DFT results

[PBEsol] Si: the Si(001) surface with 2 B, 1 Si and 3 H added, structure def60a: energy relative to the initial configuration = -2.57 eV